First-principles data

crystal	space group	case	method	result	experiment
PNO	I212121	-	PET-OMAD-S (machine-learned potential)	lowest optical phonon at the zone centre (negative if imaginary) 212.4 cm⁻¹; mean linear thermal expansion coefficient at 300 K 6.927 10⁻⁶/K; mean Grüneisen parameter at 300 K 0.488; heat capacity at constant pressure at 300 K 42.60 J/(mol K); entropy at 298.15 K 35.94 J/(mol K)	-
In3AlAs2Sb2	Fmm2, orthorhombic	-	r2SCAN	lowest optical phonon at the zone centre (negative if imaginary) 51.72 cm⁻¹; mean linear thermal expansion coefficient at 300 K 5.381 10⁻⁶/K; mean Grüneisen parameter at 300 K 0.661; heat capacity at constant pressure at 300 K 189.44 J/(mol K); entropy at 298.15 K 306.48 J/(mol K)	-
Ba2SeTe	R-3m, rhombohedral	-	r2SCAN	lowest optical phonon at the zone centre (negative if imaginary) 70.53 cm⁻¹; mean linear thermal expansion coefficient at 300 K 13.97 10⁻⁶/K; mean Grüneisen parameter at 300 K 1.423; heat capacity at constant pressure at 300 K 99.96 J/(mol K); entropy at 298.15 K 191.88 J/(mol K)	-
MgYPdAu	F-43m, cubic	-	PBEsol	lowest optical phonon at the zone centre (negative if imaginary) 67.05 cm⁻¹; mean linear thermal expansion coefficient at 300 K 16.00 10⁻⁶/K; mean Grüneisen parameter at 300 K 2.215; heat capacity at constant pressure at 300 K 100.76 J/(mol K); entropy at 298.15 K 174.16 J/(mol K)	-
MgCdSi2P4	I-4, tetragonal	-	PET-OMAD-S (machine-learned potential)	lowest optical phonon at the zone centre (negative if imaginary) 79.12 cm⁻¹; mean linear thermal expansion coefficient at 300 K 4.853 10⁻⁶/K; mean Grüneisen parameter at 300 K 0.668; heat capacity at constant pressure at 300 K 169.60 J/(mol K); entropy at 298.15 K 200.48 J/(mol K)	-
CrB-type ZrAl	-	-	PBEsol	lowest optical phonon at the zone centre (negative if imaginary) 126.8 cm⁻¹; mean linear thermal expansion coefficient at 300 K 7.923 10⁻⁶/K; mean Grüneisen parameter at 300 K 1.343; heat capacity at constant pressure at 300 K 46.78 J/(mol K); entropy at 298.15 K 57.84 J/(mol K)	-
Sr2SbI	R-3m	-	r2SCAN	lowest optical phonon at the zone centre (negative if imaginary) 50.50 cm⁻¹; mean linear thermal expansion coefficient at 300 K 22.13 10⁻⁶/K; thermal expansion coefficient across the c axis at 300 K 18.14 10⁻⁶/K; thermal expansion coefficient along the c axis at 300 K 30.12 10⁻⁶/K; mean Grüneisen parameter at 300 K 1.556; heat capacity at constant pressure at 300 K 101.08 J/(mol K)	-
Sc2C3N6	C2/m, monoclinic	-	r2SCAN	lowest optical phonon at the zone centre (negative if imaginary) 162.2 cm⁻¹; mean linear thermal expansion coefficient at 300 K 9.956 10⁻⁶/K; mean Grüneisen parameter at 300 K 1.383; heat capacity at constant pressure at 300 K 176.2 J/(mol K); entropy at 298.15 K 158.1 J/(mol K)	-
L21 YCu2In	-	-	PBEsol	lowest optical phonon at the zone centre (negative if imaginary) 107.7 cm⁻¹; mean linear thermal expansion coefficient at 300 K 15.90 10⁻⁶/K; mean Grüneisen parameter at 300 K 2.004; heat capacity at constant pressure at 300 K 100.28 J/(mol K); entropy at 298.15 K 160.36 J/(mol K)	-
CdAs2	I4122	-	PET-OMAD-S (machine-learned potential)	lowest optical phonon at the zone centre (negative if imaginary) 45.82 cm⁻¹; mean linear thermal expansion coefficient at 300 K 6.832 10⁻⁶/K; mean Grüneisen parameter at 300 K 0.512; heat capacity at constant pressure at 300 K 71.76 J/(mol K); entropy at 298.15 K 122.43 J/(mol K)	-
LaPdBi	F-43m	-	PET-OMAD-S (machine-learned potential)	lowest optical phonon at the zone centre (negative if imaginary) 103.3 cm⁻¹; mean linear thermal expansion coefficient at 300 K 13.48 10⁻⁶/K; mean Grüneisen parameter at 300 K 1.826; heat capacity at constant pressure at 300 K 75.12 J/(mol K); entropy at 298.15 K 139.80 J/(mol K)	-
SeO2	P212121, orthorhombic	-	PET-OMAD-S (machine-learned potential)	lowest optical phonon at the zone centre (negative if imaginary) 49.69 cm⁻¹; mean linear thermal expansion coefficient at 300 K 37.26 10⁻⁶/K; mean Grüneisen parameter at 300 K 0.854; heat capacity at constant pressure at 300 K 59.91 J/(mol K); entropy at 298.15 K 73.05 J/(mol K)	SeO2 (P42/mbc): heat capacity 58.23 J/(mol K) (298.15 K, low-temperature calorimetry); SeO2 (tetragonal, P42/mbc): standard entropy 66.7 J/(mol K) (298 K)
Mo2RhNi	P4/mmm, tetragonal	-	PBEsol	lowest optical phonon at the zone centre (negative if imaginary) 149.9 cm⁻¹; mean linear thermal expansion coefficient at 300 K 7.511 10⁻⁶/K; mean Grüneisen parameter at 300 K 2.135; heat capacity at constant pressure at 300 K 97.24 J/(mol K); entropy at 298.15 K 122.68 J/(mol K)	-
Cu6In2N	Fm-3m, cubic	-	r2SCAN	lowest optical phonon at the zone centre (negative if imaginary) 51.43 cm⁻¹; mean linear thermal expansion coefficient at 300 K 18.19 10⁻⁶/K; mean Grüneisen parameter at 300 K 2.315; heat capacity at constant pressure at 300 K 223.56 J/(mol K); entropy at 298.15 K 352.35 J/(mol K)	-
RuCuAl6	Fm-3m, cubic	-	PET-OMAD-S (machine-learned potential)	lowest optical phonon at the zone centre (negative if imaginary) 114.7 cm⁻¹; mean linear thermal expansion coefficient at 300 K 13.68 10⁻⁶/K; mean Grüneisen parameter at 300 K 2.011; heat capacity at constant pressure at 300 K 184.40 J/(mol K); entropy at 298.15 K 223.60 J/(mol K)	-
MgLuNO	P4/mmm, tetragonal	-	r2SCAN	lowest optical phonon at the zone centre (negative if imaginary) 110.9 cm⁻¹; mean linear thermal expansion coefficient at 300 K 13.13 10⁻⁶/K; thermal expansion coefficient across the c axis at 300 K 19.28 10⁻⁶/K; thermal expansion coefficient along the c axis at 300 K 0.839 10⁻⁶/K; mean Grüneisen parameter at 300 K 2.380; heat capacity at constant pressure at 300 K 83.40 J/(mol K)	-
CaB2C2	I4/mcm, tetragonal	-	r2SCAN	lowest optical phonon at the zone centre (negative if imaginary) 210.5 cm⁻¹; mean linear thermal expansion coefficient at 300 K 6.539 10⁻⁶/K; mean Grüneisen parameter at 300 K 1.031; heat capacity at constant pressure at 300 K 68.30 J/(mol K); entropy at 298.15 K 53.45 J/(mol K)	-
NbAl	Cmmm	-	PBEsol	lowest optical phonon at the zone centre (negative if imaginary) 172.7 cm⁻¹; mean linear thermal expansion coefficient at 300 K 7.714 10⁻⁶/K; mean Grüneisen parameter at 300 K 1.552; heat capacity at constant pressure at 300 K 46.08 J/(mol K); entropy at 298.15 K 52.36 J/(mol K)	-
Sc2WB6	P6/mmm, hexagonal	-	PBEsol	lowest optical phonon at the zone centre (negative if imaginary) 231.4 cm⁻¹; mean linear thermal expansion coefficient at 300 K 5.275 10⁻⁶/K; mean Grüneisen parameter at 300 K 1.425; heat capacity at constant pressure at 300 K 138.51 J/(mol K); entropy at 298.15 K 101.43 J/(mol K)	-
GaAlAs2	P3m1	-	PBEsol	lowest optical phonon at the zone centre (negative if imaginary) 61.41 cm⁻¹; mean linear thermal expansion coefficient at 300 K 4.673 10⁻⁶/K; thermal expansion coefficient across the c axis at 300 K 4.701 10⁻⁶/K; thermal expansion coefficient along the c axis at 300 K 4.616 10⁻⁶/K; mean Grüneisen parameter at 300 K 0.600; heat capacity at constant pressure at 300 K 90.92 J/(mol K)	-
GaInAsSb	Pmm2, orthorhombic	-	PBEsol	lowest optical phonon at the zone centre (negative if imaginary) 46.66 cm⁻¹; mean linear thermal expansion coefficient at 300 K 5.850 10⁻⁶/K; mean Grüneisen parameter at 300 K 0.666; heat capacity at constant pressure at 300 K 95.64 J/(mol K); entropy at 298.15 K 157.32 J/(mol K)	-
Mg4CdS5	I-4m2, tetragonal	-	PET-OMAD-S (machine-learned potential)	lowest optical phonon at the zone centre (negative if imaginary) 51.99 cm⁻¹; mean linear thermal expansion coefficient at 300 K 3.979 10⁻⁶/K; mean Grüneisen parameter at 300 K 0.421; heat capacity at constant pressure at 300 K 222.9 J/(mol K); entropy at 298.15 K 291.6 J/(mol K)	-
SnGe3O8	Cmmm	-	r2SCAN	lowest optical phonon at the zone centre (negative if imaginary) 147.7 cm⁻¹; mean linear thermal expansion coefficient at 300 K 4.658 10⁻⁶/K; mean Grüneisen parameter at 300 K 1.132; heat capacity at constant pressure at 300 K 209.2 J/(mol K); entropy at 298.15 K 172.2 J/(mol K)	-
GaAsO4	Cmmm, orthorhombic	-	PET-OMAD-S (machine-learned potential)	lowest optical phonon at the zone centre (negative if imaginary) 93.23 cm⁻¹; mean linear thermal expansion coefficient at 300 K 5.506 10⁻⁶/K; mean Grüneisen parameter at 300 K 0.982; heat capacity at constant pressure at 300 K 107.34 J/(mol K); entropy at 298.15 K 96.30 J/(mol K)	GaAsO4 (P3121): heat capacity 118.26 J/(mol K) (298 K)
cubic Sr2Si	-	-	PBEsol	lowest optical phonon at the zone centre (negative if imaginary) 119.9 cm⁻¹; mean linear thermal expansion coefficient at 300 K 14.32 10⁻⁶/K; mean Grüneisen parameter at 300 K 1.195; heat capacity at constant pressure at 300 K 73.35 J/(mol K); entropy at 298.15 K 121.77 J/(mol K)	-
β-TeO3	-	external pressure of 6 GPa	r2SCAN	lowest optical phonon at the zone centre (negative if imaginary) 232.4 cm⁻¹; mean linear thermal expansion coefficient at 300 K 5.539 10⁻⁶/K; thermal expansion coefficient across the c axis at 300 K 6.110 10⁻⁶/K; thermal expansion coefficient along the c axis at 300 K 4.397 10⁻⁶/K; mean Grüneisen parameter at 300 K 0.867; heat capacity at constant pressure at 300 K 68.92 J/(mol K)	-
BaY3Pd	Pm-3m	-	r2SCAN	lowest optical phonon at the zone centre (negative if imaginary) 26.97 cm⁻¹; mean linear thermal expansion coefficient at 300 K 7.043 10⁻⁶/K; mean Grüneisen parameter at 300 K 0.767; heat capacity at constant pressure at 300 K 127.25 J/(mol K); entropy at 298.15 K 247.50 J/(mol K)	-
SrAgP	P-6m2, hexagonal	-	PBEsol	lowest optical phonon at the zone centre (negative if imaginary) 112.6 cm⁻¹; mean linear thermal expansion coefficient at 300 K 14.89 10⁻⁶/K; thermal expansion coefficient across the c axis at 300 K 12.08 10⁻⁶/K; thermal expansion coefficient along the c axis at 300 K 20.50 10⁻⁶/K; mean Grüneisen parameter at 300 K 1.583; heat capacity at constant pressure at 300 K 73.05 J/(mol K)	-
Pd2AgAl	P4/mmm	-	PET-OMAD-S (machine-learned potential)	lowest optical phonon at the zone centre (negative if imaginary) 105.1 cm⁻¹; mean linear thermal expansion coefficient at 300 K 13.02 10⁻⁶/K; mean Grüneisen parameter at 300 K 2.186; heat capacity at constant pressure at 300 K 95.88 J/(mol K); entropy at 298.15 K 135.00 J/(mol K)	-
SrCdO2	R-3m, rhombohedral	-	PET-OMAD-S (machine-learned potential)	lowest optical phonon at the zone centre (negative if imaginary) 102.9 cm⁻¹; mean linear thermal expansion coefficient at 300 K 13.59 10⁻⁶/K; thermal expansion coefficient across the c axis at 300 K 3.745 10⁻⁶/K; thermal expansion coefficient along the c axis at 300 K 33.28 10⁻⁶/K; mean Grüneisen parameter at 300 K 1.737; heat capacity at constant pressure at 300 K 90.92 J/(mol K)	-
Ti3Ge	Pm-3n, cubic	-	r2SCAN	lowest optical phonon at the zone centre (negative if imaginary) 138.4 cm⁻¹; mean linear thermal expansion coefficient at 300 K 9.242 10⁻⁶/K; mean Grüneisen parameter at 300 K 1.457; heat capacity at constant pressure at 300 K 98.24 J/(mol K); entropy at 298.15 K 123.24 J/(mol K)	-
TiVSi2	P2/m, monoclinic	-	PBEsol	lowest optical phonon at the zone centre (negative if imaginary) 88.95 cm⁻¹; mean linear thermal expansion coefficient at 300 K 12.38 10⁻⁶/K; mean Grüneisen parameter at 300 K 1.988; heat capacity at constant pressure at 300 K 91.56 J/(mol K); entropy at 298.15 K 97.64 J/(mol K)	-